Computed values

* Ru₂YLaSi₂ in P4mm: PBEsol+DMFT Sommerfeld parameter γ 11.724 mJ/(mol K²)
* ordered Cu₃Ta₀.₅Nb₀.₅S₄ in P4̄m2: r2SCAN meta-GGA Cv (T = 50 K) 50.4 J/(mol K), Cv (T = 100 K) 108.0 J/(mol K), Cv (T = 200 K) 161.6 J/(mol K), Cv (T = 298 K) 180.0 J/(mol K), Cv (T = 600 K) 194.4 J/(mol K), Cv (T = 1000 K) 197.6 J/(mol K)